DFT results

At the DFT-PBE level, clausthalite (lead monoselenide) (remark: doubtful) shows a linear CTE α<sub>avg</sub> (300 K) of 26.97 ppm/°C and a Grüneisen parameter at 300 K of 2.772. When it is measured, the linear thermal expansion coefficient is 19.5 10⁻⁶/K (298 K) and the Grüneisen parameter is 1.65 (NaCl type). At the DFT-PBEsol level, Mg<sub>3</sub>Hg<sub>2</sub>In (Pmma) shows a crystallographic density D<sub>x</sub> of 7.76 g/cm3 and a DOS(E<sub>F</sub>) of 0.31 per eV per atom. According to PET-MAD-S 1.6 (machine-learned potential), TiNbC (R3m) (remark: without LO-TO splitting) has a maximum zone-center phonon frequency (no LO-TO splitting) of 651 1/cm. At the hybrid DFT (HSE06) level, TlCdO<sub>2</sub>Cl (C2/m) shows a calculated minimum direct energy gap of 1.79 eV and an energy relative to the most stable decomposition products of 46 meV per atom. According to DFT (r2SCAN), Sr<sub>3</sub>La<sub>2</sub>Mn<sub>2</sub>O<sub>9</sub> (I4mm) (remark: the magnetic order is undecided) has a net spin moment of 0.50 μ_B/atom. According to DFT (r2SCAN), Zr5Sb3P (P63/mcm) has a crystallographic density D<sub>x</sub> of 7.49 g/cm3, an energy relative to the most stable decomposition products of 19 meV per atom, a cohesive energy of 5.40 eV atom⁻¹ and a DOS(E<sub>F</sub>) of 0.66 per eV per atom. At the DFT (r2SCAN) level, Co21B6Sb2 (Fm-3m) (remark: the crystal is unstable) shows an energy released in the reaction with solid sulfur of 1.12 eV per S atom. According to DFT-PBEsol, NbAlN<sub>2</sub> (P3m1) (in the WAlN<sub>2</sub> lattice) has a resistivity–mean free path product in the basal plane of 15.34 10⁻¹⁶ Ω m² and a c-axis resistivity scaling figure of merit (ρ<sub>0λ</sub>) of 12.39 10⁻¹⁶ Ω m². According to DFT (r2SCAN), Li4Ga3H12(BH4) (Cm) has a net spin moment of 0.00 μ_B/atom. At the r2SCAN+rVV10 level, UIr<sub>3</sub>B<sub>2</sub> (P6/mmm) (remark: the magnetic order is undecided) shows a maximum local magnetic moment of 2.08 μ_B, a μ<sub>0M</sub> of 0.30 T, a magnitude of the spin polarisation of the Fermi-level density of states of 46 % and an energy of the lowest non-ferromagnetic order relative to the ferromagnetic state of 1 meV per magnetic atom. At the DFT-PBEsol level, B2NP (P3m1) shows a minimum optical phonon frequency ω<sub>min</sub> at the Γ point (imaginary modes negative) of 266.1 1/cm, a κ<sub>l</sub>,avg (300 K) of 53.53 W/m·K, a lattice thermal conductivity κ<sub>⊥</sub> (normal to c) at 300 K of 51.62 W/m·K, a κ<sub>L</sub> along the c axis at 300 K of 57.35 W/m·K and a directionally averaged lattice thermal conductivity at 300 K without isotope scattering of 55.75 W/m·K. At the DFT (r2SCAN) level, Mg<sub>2</sub>Rh<sub>5</sub>BeB<sub>2</sub> (P4/mbm) shows a heat of formation of -0.64 eV atom⁻¹. According to r2SCAN, from the optical spectrum, LiMg2Ga2 (P4/mbm) has a Drude plasma frequency of 6.33 eV. At the DFT-PBEsol level, HfZr<sub>2</sub>S<sub>6</sub>(11-20) surface (P-3m1) (4.7 Å slab) shows a surface ionization potential (IP) of 5.08 eV. At the PBE+D3(BJ) level, an ultrathin sheet of platinum disulphide (PtS<sub>2</sub>) (P-3m1) (N = 2 layers) shows a cleaving energy of 0.62 J/m2. According to r2SCAN+rVV10, ScSb<sub>2</sub>S<sub>4</sub>I (P2<sub>1</sub>/m) has a net spin moment of 0.00 μ_B/atom.